Task: estimate the r²SCAN with HSE06 band edges result for an interstitial Fe atom in bixbyite Dy2O3 (in the growth that favours it most) (remark: further charges may be stable).
Answer: ΔEf(q = +4) with the Fermi energy at the VBM -5.04 eV, ΔEf(q = +3) with the Fermi energy at the VBM -4.47 eV, ΔEf(q = +2) with the Fermi energy at the VBM -2.87 eV, ΔEf(q = +1) with the Fermi energy at the VBM -0.05 eV, ΔEf(q = 0) with the Fermi energy at the VBM 4.56 eV and ΔEf(q = -1) with the Fermi energy at the VBM 9.59 eV

Q: What does r²SCAN+rVV10 with HSE06 band edges give for a Te vacancy in monoclinic CdZn2Te3 [No. 9] (site 4a at 0.13 0.26 0.87, in the growth that favours it most) (remark: further charges may be stable)?
A: The ΔEf(q = +2) with the Fermi energy at the VBM is 0.61 eV, the ΔEf(q = +1) with the Fermi energy at the VBM is 1.77 eV, the ΔEf(q = 0) with the Fermi energy at the VBM is 2.13 eV, the ΔEf(q = -1) with the Fermi energy at the VBM is 3.85 eV, the ΔEf(q = -2) with the Fermi energy at the VBM is 5.12 eV and the ΔEf(q = -3) with the Fermi energy at the VBM is 7.56 eV.

Q: What does r²SCAN+rVV10 with HSE06 band edges give for Te vacancy in Cu2MgSiTe3S [Cm] (site 2a at 0.63 0 0.2, in the growth that favours it most) (remark: further charges may be stable)?
A: The ΔEf(q = +2) with the Fermi energy at the VBM is 2.03 eV, the ΔEf(q = +1) with the Fermi energy at the VBM is 2.28 eV and the ΔEf(q = 0) with the Fermi energy at the VBM is 2.44 eV.

Task: estimate the r²SCAN+rVV10 with HSE06 band edges result for a Mg vacancy in tetragonal Mg2Cd3TeS4 [No. 119] (in the growth that favours it most) (remark: further charges may be stable).
Answer: ΔEf(q = -1) with the Fermi energy at the VBM 2.86 eV and ΔEf(q = -2) with the Fermi energy at the VBM 3.40 eV